First-principles data

r2SCAN+rVV10 predicts that RbCr$_5$Te$_8$ (space group #12) has a net magnetic moment μ of 1.1 μ_B/atom.
BEEF-vdW predicts that HfReSi (space group #189) has an electronic DOS in a window of about ±0.2 eV centered on the Fermi energy of 0.268 states/eV per atom.
MACE-MPA-0 (machine-learned potential) predicts that Ag$_2$Au (space group #139) (+2% isotropic strain within the (001) plane) has a lowest optical phonon frequency at Γ (imaginary shown as negative) of 75.92 cm-1.
r2SCAN+rVV10 gives Ag$_3$TaBr$_2$Cl$_6$ (space group #12) a Br quadrupolar coupling magnitude of 147 MHz and a frequency of the uppermost Br NQR line of 81.7 MHz.
r2SCAN+rVV10 gives La$_2$CoGaBi (space group #123) a shear modulus of elasticity of 29.4 GPa, an elastic modulus of 77.0 GPa, a Poisson ratio of 0.31, a crystal density of 7.95 g/cm3, an inverse volume compressibility of 65.2 GPa and a Ranganathan–Ostoja-Starzewski anisotropy index of 1.8.
r²SCAN gives Pd6Au2Zn (space group C2/m) a principal EFG component V$_{zz}$ at the Zn site of -0.70 ×10²¹ V/m², a quadrupole asymmetry parameter for zinc of 0.91, a Zn quadrupolar coupling magnitude of 2.07 MHz and a frequency of the uppermost Zn NQR line of 0.556 MHz.
r2SCAN+U gives CaLaCoNbO$_6$ (space group #7) a calculated lowest direct bandgap of 3.12 eV and a bandgap calculated with spin–orbit coupling (SOC) of 3.03 eV.
r2SCAN + SOC predicts that hole transport in calcium carbonate (space group #150) has a peak τ-scaled power factor σS²/τ at room temperature of 21 ×10¹⁰ W/(m K² s), a peak τ-scaled power factor σS²/τ at 600 K of 32 ×10¹⁰ W/(m K² s) and a peak τ-scaled power factor σS²/τ at 900 K of 31 ×10¹⁰ W/(m K² s).
r2SCAN+rVV10 predicts that a Cr$_\text{Ge}$ center in stannite-type CZGeS (sublattice concentration 1/5) has a total spin moment per cell of 2 μ_B and a largest atomic spin magnetic moment of 2.319 μ_B.
HSE06 gives a V$_\text{P}$ center in trilithium heptaphosphide (space group #19) (site 4a: 0.03 0.94 0.57) (remark: further charges may be stable) a (2-/3-) CTL above the VBM of 2.11 eV and a (2-/3-) CTL below the CBM of 0.43 eV.
r2SCAN+D3(BJ) gives ZrPtS$_3$Te (space group #156) ((0001) in-plane biaxial strain of +1%, no out-of-plane cell relaxation) an average distance from each atom to its closest neighbor of 2.551 Å, a shortest bond length from Pt to its first coordination sphere of 2.479 Å and a maximum first-shell bond length around platinum of 2.605 Å.
r²SCAN gives Tl3Pt2Ir3Te10 (space group C2/m) a ΔE$_f$ of -0.3 eV atom⁻¹.
r2SCAN+rVV10 predicts that Ni$_2$VTeSe$_2$ (space group #11) has a layer thickness between outermost atomic planes of 3.54 Å, a bulk interlayer spacing of 6.50 Å and a minimum interlayer atom–atom distance of 3.70 Å.
r²SCAN gives LaAuAg (space group #107) a ΔE$_f$ of -0.6 eV atom⁻¹.
WC predicts that a S$_\text{O}$ center in SrRuOsO$_6$ (space group #149) (16.7% S doping) (remark: doubtful: a missing or small moment may come from starting with too little spin, or none) has a largest atomic spin magnetic moment of 0.000 μ_B.
HSE06 gives the (110) surface of MgTe2O5 (space group Pbcn) (ending in O over Mg, from the bulk band edges) a VBM depth below vacuum of 6.5 eV.
HSE06 predicts that a (11$\bar{2}$0) slab of Y$_3$Sb$_2$S (space group #164) (film 12.5 angstroms in thickness) (remark: doubtful: it includes the strain energy of another functional's geometry) has a surface formation energy of 1.0 J m⁻².
r²SCAN gives ordered Hf$_{0.5}$Zr$_{1.5}$PbC (space group #156) a mean atomic volume of 18 Å³/atom.
HISS predicts that dicalcium silicide (space group #225) has a mean atomic volume of 31 Å³/atom.
r2SCAN with HSE06 band edges gives Ca on Ba's site in Ba2CaWO6 (space group I4/m) an emission FWHM at room temperature for electron capture in charge state +1 of 0.74 eV.
r²SCAN predicts that Al7 Au3 Tb1 (space group No. 167) has an orbital-resolved DOS at E$_F$ for Tb 5d (eV⁻¹ per Tb atom) of 0.28, an orbital-resolved DOS at E$_F$ for Au 5d (eV⁻¹ per Au atom) of 0.035 and an orbital-resolved DOS at E$_F$ for Al 3p (eV⁻¹ per Al atom) of 0.15.
r2SCAN+rVV10 predicts that Ag2HgGeSe2S2 (space group Fmm2) has a ⟨q$_{Bader}$⟩(Ag) of 0.39 e, a ⟨q$_{Bader}$⟩(Hg) of 0.52 e, a ⟨q$_{Bader}$⟩(Ge) of 1.22 e, a ⟨q$_{Bader}$⟩(Se) of -0.54 e and a ⟨q$_{Bader}$⟩(S) of -0.72 e.
r2SCAN+rVV10 shifted to the HSE06 gap gives Rb$_2$AuTaS$_4$ (space group #70) a refractive index along the a axis at 589 nm of 2.47, an index of refraction along b at a wavelength of 589 nm of 2.33 and an index of refraction along c at a wavelength of 589 nm of 2.31.
r2SCAN+rVV10 gives CaSn$_2$As$_2$ (space group #166) a L* (CIELAB colour) of 74, an a* of 1, a b* of -7 and a chroma C* of 7.
r²SCAN gives La$_2$Zn$_3$InAl$_4$ (space group #115) an In quadrupolar coupling magnitude of 171 MHz and a frequency of the uppermost In NQR line of 28.5 MHz.
r²SCAN predicts that a (10$\bar{1}$4) slab of YScZn$_2$Sn$_2$ (space group #194) (outermost layer Zn, subsurface Sn) has a WF of 4.2 eV.
r2SCAN+rVV10 gives In(101) on ZrO2-ended BaZrO3(001) (cubic perovskite structure) an interfacial distance of 2.68 Å.
r2SCAN+U predicts that MnInMoF$_6$ (space group #163) has an effective density of states for holes at room temperature of 1.4e+20 cm^-3, a spacing between the uppermost valence band and the next one of like spin of 0.01 eV and an energy offset to the valence-band maximum of the other spin channel of 0.59 eV.
PBEsol gives In2TeS (space group Pmn21) (+2.4% uniaxial strain along [001], other dimensions held) an E$_{strained}$ − E$_{unstrained}$ of 5.082 meV per atom and an axial stress under uniaxial loading (tensile positive) of 2.357 GPa.
r²SCAN gives LaZrS$_3$ (space group #62) a Zr quadrupolar coupling magnitude of 21.0 MHz and a frequency of the uppermost Zr NQR line of 6.28 MHz.
r2SCAN+D3 predicts that a-As$_{30}$Sb$_{20}$Te$_{23.5}$Se$_{26.5}$ (at.%) (remark: a learned potential made the glass) has a calculated energy gap excluding band tails of 1.234 eV.
r2SCAN+rVV10 predicts that KNaRuBr$_6$ (space group #149) has a hull distance of 65 meV per atom, a cohesive energy of 2.95 eV atom⁻¹ and a crystal density of 3.68 g/cm3.